Simulation summary

At the r²SCAN level, GeLa₂Ni₃PtSi₃ (P4̄m2) shows a unit cell volume of 167.9 Å³ and a number of atoms in the cell of 10.

At the r²SCAN level, BaRh3Pb2 (Pmmn) shows a cell volume V (Z = 2) of 267.2 Å³.

According to r²SCAN+U, NiO₈Zn₆ (Fm3̄m) has a cell volume (Z = 4) of 603.6 Å³ and a volume per atom of 10.06 Å³.

At the r²SCAN level, Al₂BaO₆Zr (I4̄2m) shows a unit-cell volume (Z = 2) of 214.5 Å³ and a volume per atom of 10.72 Å³.